Q: What does PET-OMAD-S (machine-learned potential) give for GaAl3N4 in P-4m2?
A: The lowest optical phonon at the zone centre (negative if imaginary) is 177.0 cm⁻¹, the mean linear thermal expansion coefficient at 300 K is 3.442 10⁻⁶/K, the mean Grüneisen parameter at 300 K is 0.793, the heat capacity at constant pressure at 300 K is 128.72 J/(mol K) and the entropy at 298.15 K is 97.04 J/(mol K).

Task: estimate the r2SCAN, harmonic result for YPd3H in P63/mmc.
Answer: ratio of the lowest phonon gap's upper edge to its lower (1 if there is no gap) by r2SCAN 3.43, zero-point energy by r2SCAN 56.2 meV per atom and vibrational entropy at 298 K by r2SCAN 155.5 J/(mol K)